GaCd2AgO4 in I-42m, for T = 300 K | r2SCAN | frequency ω at which the normalized cumulative κL of 100 nm grains reaches 50% 70 cm⁻¹ | frequency ω at which the normalized cumulative κL of 100 nm grains reaches 90% 264 cm⁻¹
NiAuSn4 in P4/mmm | PBEsol | calculated bandgap 0.00 eV
AlGaN2(100)/CoSi2(110) interface, which rearranged | r2SCAN+rVV10 (remark: this method missed its lab check) | out-of-plane high-frequency dielectric constant of the film 4.76
Pt5FeAs in P4/mmm | r2SCAN (remark: metallic, and in good metals electrons carry most of the heat) | B/G 2.91 | longitudinal sound velocity 4.35 km/s | vt 2.11 km/s | average speed of sound 2.37 km/s | Debye temp. 282 K | minimum lattice thermal conductivity 0.76 W/m-K